According to r2SCAN, BaGa2GeS6 (space group P1) (remark: signs depend on the cell's orientation) has an ionic contribution to the Pockels coefficient r11 of 0.73 pm/V, an ionic contribution to the Pockels coefficient r33 of 1.56 pm/V, an ionic contribution to the Pockels coefficient r22 of 0.88 pm/V, an ionic contribution to the Pockels coefficient r43 of -0.63 pm/V, an ionic contribution to the Pockels coefficient r21 of -0.94 pm/V and an ionic contribution to the Pockels coefficient r12 of 0.82 pm/V.